DFT results

CoFeSi [P-62m] was studied in r2SCAN + SOC, where its Co orbital moment for magnetization along the c axis equals 0.031 μB and its orbital moment μ_L of Co for spins parallel to the a axis equals 0.029 μB.

Within r2SCAN + SOC, CCoLa2Ni [P4/mmm] is found to have a Co orbital moment for magnetization along the c axis of 0.058 μB, an orbital moment μ_L of Co for spins parallel to the a axis of 0.048 μB and an orbital moment μ_L of Ni for spins parallel to the a axis of 0.019 μB.

Within r2SCAN + SOC, CoFeScZr [F-43m] is found to have a Co orbital moment for magnetization along the c axis of 0.044 μB and an orbital moment μ_L of Co for spins parallel to the a axis of 0.043 μB.

Within r2SCAN + SOC, CoGaPdSc [F-43m] is found to have a Co orbital moment for magnetization along the c axis of 0.051 μB, a Pd orbital moment for magnetization along the c axis of 0.009 μB, an orbital moment μ_L of Co for spins parallel to the a axis of 0.054 μB and an orbital moment μ_L of Pd for spins parallel to the a axis of 0.002 μB.

CoRh2Ir [I4/mmm] was studied in r2SCAN + SOC, where its orbital moment μ_L of Co for spins parallel to the a axis equals 0.082 μB and its orbital moment μ_L of Rh for spins parallel to the a axis equals 0.004 μB.

Within r2SCAN + SOC, CoNb2Pt9 [P4/mmm] is found to have an orbital moment μ_L of Co for spins parallel to the a axis of 0.089 μB and an orbital magnetic moment of cobalt with spins along the b axis of 0.079 μB.

Rb2MnTiS4 [Fddd] was studied in r2SCAN + SOC, where its orbital moment μ_L of Mn for spins parallel to the a axis equals 0.000 μB, its orbital moment μ_L of Ti for spins parallel to the a axis equals -0.004 μB, its orbital magnetic moment of manganese with spins along the b axis equals 0.002 μB and its orbital magnetic moment of titanium with spins along the b axis equals 0.000 μB.

Al2CoNi [P4/mmm] was studied in r2SCAN + SOC, where its Ni orbital moment for magnetization along the c axis equals 0.002 μB and its orbital moment μ_L of Ni for spins parallel to the a axis equals 0.005 μB.

Within r2SCAN + SOC, CoGa3Ir4 [I4/mmm] is found to have a Co orbital moment for magnetization along the c axis of 0.092 μB and an orbital moment μ_L of Co for spins parallel to the a axis of 0.091 μB.

Within r2SCAN + SOC, CoGaMnNi [F-43m] is found to have an orbital moment μ_L of Mn for spins parallel to the a axis of 0.010 μB, an orbital moment μ_L of Co for spins parallel to the a axis of 0.036 μB and an orbital moment μ_L of Ni for spins parallel to the a axis of 0.022 μB.

CoSc [Pm-3m] was studied in r2SCAN + SOC, where its Co orbital moment for magnetization along the c axis equals 0.039 μB and its orbital moment μ_L of Co for spins parallel to the a axis equals 0.041 μB.

Within r2SCAN + SOC, Fe2Co8Ni [C2/m] is found to have an orbital magnetic moment of nickel with spins along the b axis of 0.040 μB.